DFT results

- Cu₆Au₂Ge in P2/m, no. 10: r²SCAN electrons per atom (filled shells, Ge 4p) 3.2, band centre from the Fermi level (filled shells, Ge 4p) -4.23 eV
- Li₃AsO₄ in Pmn2₁, no. 31, negative charge carriers (e⁻): r2SCAN with spin–orbit coupling Seebeck coefficient at 900 K (doping 1e+18 per cm³) -570 μV/K, Seebeck coefficient at 900 K (doping 1e+19 per cm³) -373 μV/K, Seebeck coefficient at 900 K (doping 1e+20 per cm³) -186 μV/K
- CrAl in Fd-3m, +3% biaxial strain in the (110) plane: WC largest spin moment on one atom 1.444 μB
- BaSrZnTe3 in Pnma: r2SCAN+rVV10 nearest neighbours (Zn–Te) 2.63 Å, nearest neighbours (Sr–Te) 3.27 Å, nearest neighbours (Ba–Te) 3.51 Å